AlGaSSe2 (Imm2), (1,1) superlattice by HSE06 → mean interatomic distance between aluminum and its 4 nearest neighbouring atoms 2.376 Å
AlB3As2P2 (Fmm2) by HSE06 → mean interatomic distance between aluminum and its 4 nearest neighbouring atoms 2.315 Å